First-principles data

MnCu₄Sn in F4̄3m was studied in DFT (r2SCAN), where its total magnetic moment per formula unit equals 0.00 μB.